DFT results

* intermetallic Pt2Sn3 [P63/mmc, No. 194]: LDA density of states within about 0.4 eV of the Fermi energy 0.344 states/eV per atom
* IrAl2 [Fm-3m]: r2SCAN density of states within about 0.4 eV of the Fermi energy 0.399 states/eV per atom
* Ga4B2P5Sb [P3m1]: M06-SX density of states within about 0.4 eV of the Fermi energy 0.067 states/eV per atom
* WMo2TiSe8 (tungsten molybdenum titanium selenide) [P3m1, No. 156]: LDA density of states within about 0.4 eV of the Fermi energy 0.167 states/eV per atom
* PuCl3 [P63/m], neutral Pu vacancy, 24-atom cell: PBEsol (remark: doubtful) density of states within about 0.4 eV of the Fermi energy 1.300 states/eV per atom, spin polarization near EF 99.99 %
* TaAsO [P21/c, No. 14]: LDA density of states within about 0.4 eV of the Fermi energy 0.431 states/eV per atom
* Ti5Te4 (titanium telluride) [I4/m, No. 87]: revTPSS density of states within about 0.4 eV of the Fermi energy 0.885 states/eV per atom
* Mn2CoO6 (manganese cobalt oxide), free-standing 2D crystal: PBEsol (remark: not the ground state; doubtful: the cells may be in different spin or electronic states, so their differences needn't come from the stated change) density of states within about 0.4 eV of the Fermi energy 0.554 states/eV per atom, spin polarization near EF -11.23 %
* ordered Hf4.5Ti0.5In [P4/mmm, No. 123]: r2SCAN density of states within about 0.4 eV of the Fermi energy 0.987 states/eV per atom
* Pt3TeSe5 [R3, No. 146]: rVV10 density of states within about 0.4 eV of the Fermi energy 0.318 states/eV per atom, Hill-averaged shear modulus GH 29.68 GPa, aggregate Young's modulus Y (VRH) 75.15 GPa, maximum zone-centre vibrational frequency of the computational cell 197.1 cm⁻¹, PtSe2–PtTe2 mixing energy (P-3m1 endmembers as reference) 7.785 meV/atom, Poisson's ratio (Voigt–Reuss–Hill average) 0.266
* ordered BaMg0.5Zn1.5Au2 [P-4m2, No. 115], neutral gold monovacancy (site 3 of 3), 30-atom cell: HSE06 density of states within about 0.4 eV of the Fermi energy 0.428 states/eV per atom
* L12 PtFe3, substitutional silver impurity at the iron site, 1 in 24: HSE06 (remark: doubtful: the cells may differ in a second way, such as a distortion that only some of them made, so their differences needn't come from the stated change) density of states within about 0.4 eV of the Fermi energy 0.353 states/eV per atom, spin polarization near EF -48.59 %, net spin magnetic moment per cell 74.96 Bohr magnetons, largest single-site spin moment (m_max) 3.442 Bohr magnetons
* intermetallic Mg4RhNi [P4/mmm, No. 123], neutral magnesium-on-rhodium antisite defect, 24-atom cell: MS-PBEl density of states within about 0.4 eV of the Fermi energy 0.423 states/eV per atom
* intermetallic CaGa2Al [Pnma, No. 62], neutral calcium-on-gallium antisite defect (4-fold site), 32-atom cell: HISS density of states within about 0.4 eV of the Fermi energy 0.188 states/eV per atom
* β1-AlCu3, substitutional zinc impurity at the copper site (next to 8 Cu), 1 in 24: BEEF-vdW (remark: doubtful: the k-mesh, or the interpolation on it, may be too coarse) density of states within about 0.4 eV of the Fermi energy 0.269 states/eV per atom
* intermetallic Ba3SrPt3 [R-3, No. 148]: vdW-DF3-opt1 density of states within about 0.4 eV of the Fermi energy 0.498 states/eV per atom